Compound & Space group & Method & Result \\
\hline
PbSSnTe & #47 & PBEsol & unit cell volume 230.0 Å³; number of formula units Z 2 \\
PScTe & #129 & r2SCAN+D4 & volume of the conventional unit cell 134.8 Å³; number of formula units Z 2 \\
Ca2MgNi2 & #127 & r2SCAN & unit-cell volume 211.9 Å³; number of atoms in the cell 10 \\
Se8Si3Sn & #5 & PBEsol & conventional cell volume 645.0 Å³; number of formula units Z 2; volume per atom 26.88 Å³ \\
S3SeSi4Zr4 & #107 & LDA & conventional cell volume 399.0 Å³; number of formula units Z 2; volume per atom 16.62 Å³ \\
delafossite CuO2Y & #166 & PBEsol & volume of the conventional unit cell (hexagonal axes, 12 atoms) 180.6 Å³ \\
MoPtRh & #107 & PET-OMAD-S (machine-learned potential) & unit cell volume 86.91 Å³; number of atoms in the cell 6 \\
Si6TiZr2 & #63 & PBE & cell volume 576.4 Å³; number of atoms in the cell 36 \\
Hg4MgSe4Te2Zn & #21 & PBEsol & conventional cell volume (Z = 2) 694.3 Å³; volume per atom 28.93 Å³ \\
C4SiTa2W & #156 & PET-OMAD-S (machine-learned potential) & volume of the unit cell 101.8 Å³; number of formula units Z 1 \\
EuRbS2 & #166 & MACE-MPA-0 (machine-learned potential) & unit cell volume (hexagonal axes, 12 atoms) 361.2 Å³; volume per atom 30.10 Å³ \\
AsN4PSr & #9 & PBEsol & unit cell volume (28 atoms) 370.6 Å³; volume per atom 13.24 Å³ \\
Al2As3Ga2N & #8 & r2SCAN & unit cell volume (16 atoms) 305.4 Å³ \\
ordered Sn0.625Si0.375 & #215 & GFN1-xTB (tight binding) & volume of the conventional unit cell 231.5 Å³; number of atoms in the cell 8; volume per atom 28.94 Å³ \\
In2AlAs2Sb & P-3m1 & r2SCAN & unit cell volume (6 atoms) 138.1 Å³ \\
Pt & #225 & LAK & unit cell volume (4 atoms) 64.21 Å³; volume per atom 16.05 Å³ \\